WAl3 (space group P4/mmm); AM05; volume of the unit cell 61.74 Å³; number of atoms in the cell 4; volume per atom 15.44 Å³